DFT results

Within r2SCAN meta-GGA, stannite ZnCu2SiTe4 is found to have a volume of the unit cell (16 atoms) of 425.3 Å³.
Si3PCl (space group No. 12) was studied in r²SCAN+rVV10, where its volume of the unit cell (20 atoms) equals 440.6 Å³ and its volume per atom equals 22.03 Å³.
HgCd4SeTe4 (space group No. 1) was studied in r2SCAN meta-GGA, where its volume of the unit cell (10 atoms) equals 339.8 Å³ and its volume per atom equals 33.98 Å³.
Within MACE-MPA-0 (machine-learned potential), Au3LaBa2O7 (space group No. 47) is found to have a volume of the unit cell of 218.1 Å³, a number of atoms in the cell of 13 and a volume per atom of 16.78 Å³.